Calculated properties

Task: estimate the r2SCAN-L result for ordered Cd0.5Mg0.5S [Pmn21].
Answer: unit-cell volume (8 atoms) 190.6 Å³

Task: estimate the r²SCAN result for Nb4Si3 [I4/mcm].
Answer: unit-cell volume 487.5 Å³, number of formula units Z 4 and volume per atom 17.41 Å³

Task: estimate the OFR2 result for sodium chloride [P63/mmc].
Answer: unit-cell volume (4 atoms) 102.6 Å³

Task: estimate the HSE06 result for spinel zinc gallate [Fd-3m].
Answer: unit-cell volume (Z = 8) 579.0 Å³

Task: estimate the Stillinger-Weber (force field) result for Zn2SeTe [P3m1].
Answer: unit-cell volume 102.6 Å³ and number of atoms in the cell 4

Q: What does PBE give for Ce3TiP5 [P63/mcm]?
A: The unit-cell volume is 349.2 Å³ and the number of atoms in the cell is 18.

Task: estimate the r²SCAN result for ZnInGaTe3S [P1].
Answer: unit-cell volume (Z = 1) 209.8 Å³

Q: What does HSE06 give for Hf5Ga4 [P63/mcm]?
A: The unit-cell volume is 341.2 Å³ and the number of atoms in the cell is 18.